First-principles data

| Formula | Space group | Functional | Result |
|---|---|---|---|
| ZrSnSe2S2 | No. 31 | r2SCAN+rVV10 | K0 33 GPa |
| CoInZrS3 | Cmcm | r2SCAN | molecular-field ordering temperature 140 K; paramagnetic Curie–Weiss temperature -98 K; magnon bandwidth W 48 meV; max. magnon speed 17 km/s |